Computed values

NaRhZrO$_4$ (Imma, orthorhombic), magnesium dopant on a sodium site, in the growth environment that most promotes this defect by r²SCAN with HSE06 band edges → defect formation energy ΔH$_D$,q (q = +1, E$_F$ = E$_V$) -1.14 eV, defect formation energy ΔH$_D$,q (q = 0, E$_F$ = E$_V$) 0.82 eV
brownmillerite Sr$_2$ScGaO$_5$, gallium-site vacancy, in the growth environment that most promotes this defect by r²SCAN with HSE06 band edges (remark: further charges may be stable) → defect formation energy ΔH$_D$,q (q = +3, E$_F$ = E$_V$) 2.23 eV, defect formation energy ΔH$_D$,q (q = +2, E$_F$ = E$_V$) 2.27 eV, defect formation energy ΔH$_D$,q (q = +1, E$_F$ = E$_V$) 2.50 eV, defect formation energy ΔH$_D$,q (q = 0, E$_F$ = E$_V$) 3.33 eV, defect formation energy ΔH$_D$,q (q = -1, E$_F$ = E$_V$) 5.04 eV, defect formation energy ΔH$_D$,q (q = -2, E$_F$ = E$_V$) 6.55 eV